{"formula": "Ta2RuCu", "sg": "Cmmm", "xc": "HSE06", "volume of the unit cell [Å³]": 122.5, "number of atoms in the cell": 8, "volume per atom [Å³]": 15.31}